1. KV5S8 (Cm, no. 8): r2SCAN linear response magnon band width W_mag (linear-response method) 318 meV, Curie-Weiss temperature from linear response 342 K, linear-response spin-wave stiffness constant 639 meV Å², mean-field Curie temperature from linear-response theory 577 K